* Na3BrI2 [P-3m1]: DFT (PBE) volume of the unit cell (Z = 1) 192.6 Å³
* Fe₃Se (iron selenide) [Cmcm]: optPBE-vdW (remark: doubtful: it relaxed to a cell whose proportions differ from the given one's by over 8%) cell volume (16 atoms) 222.9 Å³, volume per atom 13.93 Å³
* alpha-germanium: Tersoff (force field) conventional cell volume (8 atoms) 181.0 Å³, volume per atom 22.63 Å³
* In₅Zn intermetallic [Pmma]: DFT (r2SCAN) volume of the unit cell (12 atoms) 296.7 Å³